First-principles data

Rb₂CuAuCl₂Br₄ in I4/mmm by HLE17 -> mean electron effective mass 0.61 electron masses
a-Si₀.₈₅Ge₀.₀₉Al₀.₀₆O₁.₉₇ by r²SCAN (remark: a learned potential made the glass) -> static dielectric constant 4.020